Computed values

compound  space group  functional  result
Co10SiGe  Imm2  MACE-MPA-0 (machine-learned potential)  conventional cell volume 263.2 Å³; number of formula units Z 2; volume per atom 10.97 Å³
Ru2Ti3  P4/mmm  SevenNet-l3i5 (machine-learned potential)  unit cell volume 152.3 Å³; number of formula units Z 2; volume per atom 15.23 Å³
NiCu5  R32  PET-OMat-S (machine-learned potential)  unit cell volume (hexagonal axes, 18 atoms) 208.9 Å³; volume per atom 11.60 Å³
FeLaGe3  I4mm  optB88-vdW  cell volume V 194.0 Å³; number of formula units Z 2
Ag2WNbTa2  Cmmm  MACE-MPA-0 (machine-learned potential)  cell volume (12 atoms) 216.5 Å³
PtYb  Pm-3m  MS0  conventional cell volume (2 atoms) 37.60 Å³; volume per atom 18.80 Å³
Al6AgCo  P-6m2  DFT-PBEsol  conventional cell volume 126.0 Å³; number of formula units Z 1; volume per atom 15.75 Å³
CaSiAs2  I-42d  mBEEF  unit cell volume (16 atoms) 393.0 Å³; volume per atom 24.56 Å³
Zn4Rh3Sc  Cmcm  DFT (r2SCAN)  unit cell volume 455.4 Å³; number of formula units Z 4
Sc2MgIn9  P4/mmm  DFT (r2SCAN)  unit cell volume (12 atoms) 277.3 Å³
GaSr2Si3  Pmm2  mBEEF  unit-cell volume (Z = 1) 140.1 Å³
rhombohedral LaAlO3  R-3c  hybrid DFT (HSE06)  cell volume V (hexagonal axes, 30 atoms) 325.2 Å³
ZnPb2O3  Immm  DFT (LDA)  conventional cell volume 176.3 Å³; number of atoms in the cell 12
HgZn2STe2  Imm2  hybrid DFT (HSE06)  unit cell volume (Z = 2) 333.4 Å³
NiRuGe2  P4/mmm  DFT-PBEsol  unit-cell volume 52.00 Å³; number of atoms in the cell 4
ZnCdHg2Te4  P-42m  MACE-MPA-0 (machine-learned potential)  volume of the unit cell 280.5 Å³; number of atoms in the cell 8